r2SCAN+rVV10 predicts that K4Pu3ZrS8 (R-3m) has a magnetic moment per atom of 1.00 Bohr magnetons per atom.

DFT-r2SCAN predicts that NiSnTe (001) (Pmn2_1) (terminated by a half layer of Ni over Sn) has a WF of 4.46 eV.

DFT-PBEsol gives the (10-10) surface of Hf3PtAl3Ge2 (P-62m) (5.9 Å film) a surface energy per unit area of 1.53 J/m2.

DFT-r2SCAN predicts that Sc4C2S (R-3m) (remark: the magnetic order is undecided) has a magnetic moment per atom of 0.05 Bohr magnetons per atom.